Calculated properties

V2Cu in Fmmm | PBEsol+DMFT | maximum PM-phase persistent d-shell moment: 0.214 Bohr magnetons | max. instantaneous d moment: 1.899 Bohr magnetons | mass enhancement factor: 1.241
TiHf₄S₅Se₅ in P3m1, +2% equibiaxial strain in (0001), other strain components zero | PBEsol+DMFT | maximum PM-phase persistent d-shell moment: 0.000 Bohr magnetons | max. instantaneous d moment: 1.421 Bohr magnetons
MoHfO₄(100) slab in Cmmm, 6.7 Å thick | PBEsol+DMFT | maximum PM-phase persistent d-shell moment: 1.571 Bohr magnetons | max. instantaneous d moment: 2.107 Bohr magnetons
Mn₂HfP₂(100) slab in I4/mmm, 7.6 Å thick | PBEsol+DMFT | maximum PM-phase persistent d-shell moment: 2.710 Bohr magnetons | max. instantaneous d moment: 3.071 Bohr magnetons
gamma′-Co₃Ti, +0.75% (001) biaxial strain | PBEsol+DMFT | maximum PM-phase persistent d-shell moment: 0.415 Bohr magnetons | max. instantaneous d moment: 1.615 Bohr magnetons | mass enhancement factor: 1.697
MoTe2 in P21/m, at 0.5 GPa | PBEsol+DMFT | maximum PM-phase persistent d-shell moment: 0.085 Bohr magnetons | max. instantaneous d moment: 1.752 Bohr magnetons | mass enhancement factor: 1.069
Ga₉Mn₃Y in C2/m | PBEsol+DMFT | maximum PM-phase persistent d-shell moment: 1.612 Bohr magnetons | max. instantaneous d moment: 2.453 Bohr magnetons | mass enhancement factor: 2.726
La2Fe2O3S2 in I4/mmm | PBEsol+DMFT | maximum PM-phase persistent d-shell moment: 3.788 Bohr magnetons | max. instantaneous d moment: 3.819 Bohr magnetons